First-principles data

rhombohedral BaLaO2 [#166] by r²SCAN => unit cell volume (hexagonal axes, 12 atoms) 227.4 Å³
rhombohedral Y2O3 [#167] by PBEsol => unit cell volume (hexagonal axes) 428.3 Å³, number of atoms in the cell 30
Hf2CN [P4/mmm] by r²SCAN => unit cell volume (4 atoms) 48.12 Å³
orthorhombic Ca2Rh2Hg [#71] by PBEsol => unit cell volume (10 atoms) 209.6 Å³
RbICl2 [R-3m] by r2SCAN+rVV10 => unit cell volume (hexagonal axes, Z = 3) 384.7 Å³
triclinic SnSi3O8 [#1] by rigid-ion Morse (force field) (remark: doubtful: it relaxed to a cell whose proportions differ from the given one's by over 8%) => unit cell volume (12 atoms) 246.4 Å³
Ti8CuNi2Pt [I4/mmm] by BEEF-vdW => unit cell volume (Z = 2) 367.8 Å³
CaLuNO [Pmma] by r²SCAN => unit cell volume (8 atoms) 128.3 Å³